{"formula": "orthorhombic LaCuAl₃", "sg": "Fmm2, no. 42", "xc": "HSE", "volume of the conventional unit cell [Å³]": 393.6, "number of atoms in the cell": 20}
{"formula": "SrZnInGa2", "sg": "Imm2", "xc": "rSCAN", "volume of the conventional unit cell (10 atoms) [Å³]": 221.5}
{"formula": "orthorhombic Fe₃NiB₂", "sg": "Cmcm, no. 63", "xc": "GGA-PBEsol", "volume of the conventional unit cell [Å³]": 207.0, "number of atoms in the cell": 24}
{"formula": "rhombohedral BaCdSnP₂", "sg": "R-3m, no. 166", "xc": "r2SCANh", "volume of the conventional unit cell (hexagonal axes, Z = 6) [Å³]": 803.1}
{"formula": "orthorhombic In₄N₂PAs", "sg": "Pmm2, no. 25", "xc": "HISS", "volume of the conventional unit cell [Å³]": 161.5, "number of atoms in the cell": 8, "volume per atom [Å³]": 20.19}
{"formula": "PdPtSi", "sg": "P-62m", "xc": "r²SCAN", "volume of the conventional unit cell (9 atoms) [Å³]": 129.7, "volume per atom [Å³]": 14.41}
{"formula": "MgCdTe2", "sg": "Cm", "xc": "LDA", "volume of the conventional unit cell [Å³]": 533.1, "number of formula units Z": 4}
{"formula": "orthorhombic CrSeBr (chromium selenide bromide)", "sg": "Pmmn, no. 59", "xc": "r2SCAN+rVV10", "volume of the conventional unit cell [Å³]": 141.7, "number of atoms in the cell": 6, "volume per atom [Å³]": 23.61}
{"formula": "SrCuO2", "sg": "Cmcm", "xc": "GGA-PBEsol", "remark": "doubtful", "volume of the conventional unit cell [Å³]": 209.9, "number of atoms in the cell": 16}
{"formula": "trigonal CuZrF₆ (copper(II) hexafluorozirconate)", "sg": "P-31c, no. 163", "xc": "SevenNet-l3i5 (machine-learned potential)", "volume of the conventional unit cell (Z = 2) [Å³]": 230.6, "volume per atom [Å³]": 14.41}
{"formula": "monoclinic Cs₃Bi₃Te₂SSe₃", "sg": "Cm, no. 8", "xc": "r²SCAN", "volume of the conventional unit cell (Z = 2) [Å³]": 867.5}
{"formula": "HfTaAl", "sg": "P63/mmc", "xc": "PET-OMAD-S (machine-learned potential)", "volume of the conventional unit cell (6 atoms) [Å³]": 107.9}
{"formula": "omega-titanium", "xc": "r²SCAN", "volume of the conventional unit cell [Å³]": 51.05, "number of atoms in the cell": 3}
{"formula": "trigonal SbSBr (antimony sulfobromide)", "sg": "P3m1, no. 156", "xc": "MACE-MPA-0+D3(BJ) (machine-learned potential)", "volume of the conventional unit cell (Z = 1) [Å³]": 84.95}
{"formula": "HfPdCuGe2", "sg": "I-4m2", "xc": "LDA", "volume of the conventional unit cell [Å³]": 152.9, "number of formula units Z": 2}
{"formula": "monoclinic CaNbF₇", "sg": "P2₁/m, no. 11", "xc": "r²SCAN", "volume of the conventional unit cell (Z = 2) [Å³]": 216.9}
{"formula": "tetragonal CoPt₃Ni₁₂", "sg": "P4/mmm, no. 123", "xc": "PET-OMat-S (machine-learned potential)", "volume of the conventional unit cell (16 atoms) [Å³]": 188.6}
{"formula": "orthorhombic ScAlTe₃", "sg": "Cmc2₁, no. 36", "xc": "r²SCAN", "volume of the conventional unit cell (20 atoms) [Å³]": 653.0}
{"formula": "monoclinic K₄Pt₂Te₃Se", "sg": "Cm, no. 8", "xc": "GGA-PBEsol", "volume of the conventional unit cell [Å³]": 610.7, "number of formula units Z": 2}
{"formula": "tetragonal CoPt₅Cu₄", "sg": "P4/mmm, no. 123", "xc": "GGA-PBEsol", "volume of the conventional unit cell (Z = 1) [Å³]": 132.0}
{"formula": "trigonal CaZnO₂", "sg": "P3₁21, no. 152", "xc": "BEEF-vdW", "volume of the conventional unit cell [Å³]": 174.2, "number of formula units Z": 3}
{"formula": "Ag2SiSSe2", "sg": "Cmc21", "xc": "HSE", "volume of the conventional unit cell (Z = 4) [Å³]": 568.4}
{"formula": "monoclinic Zn₂NCl", "sg": "P2₁, no. 4", "xc": "r²SCAN", "volume of the conventional unit cell (Z = 4) [Å³]": 271.0, "volume per atom [Å³]": 16.94}
{"formula": "Ti2VAlC2", "sg": "P63mc", "xc": "GGA-PBEsol", "volume of the conventional unit cell (Z = 2) [Å³]": 141.5}
{"formula": "B1 cadmium telluride", "xc": "PET-MAD-S 1.6 (machine-learned potential)", "volume of the conventional unit cell [Å³]": 225.9, "number of formula units Z": 4, "volume per atom [Å³]": 28.24}
{"formula": "MnFe2Si", "sg": "Fm-3m", "xc": "PET-OMat-S (machine-learned potential)", "volume of the conventional unit cell (16 atoms) [Å³]": 173.7}
{"formula": "trigonal BaOsGeO₆", "sg": "P312, no. 149", "xc": "MS-B86bl", "volume of the conventional unit cell (9 atoms) [Å³]": 134.2}
{"formula": "Ag3Al", "sg": "Pmmn", "xc": "HSE", "volume of the conventional unit cell [Å³]": 135.5, "number of formula units Z": 2}
{"formula": "Ca2ZnNBi", "sg": "P21/m", "xc": "GGA-PBEsol", "volume of the conventional unit cell [Å³]": 220.5, "number of atoms in the cell": 10}
{"formula": "cubic antiperovskite Sr₃SnO", "xc": "GGA-PBE", "volume of the conventional unit cell [Å³]": 138.9, "number of atoms in the cell": 5}
{"formula": "rhombohedral MgCdHg₂S₄", "sg": "R3m, no. 160", "xc": "HSE", "volume of the conventional unit cell (hexagonal axes) [Å³]": 601.8, "number of formula units Z": 3}
{"formula": "triclinic InBiTa₂O₈", "sg": "P-1, no. 2", "xc": "r²SCAN", "volume of the conventional unit cell (Z = 2) [Å³]": 306.0}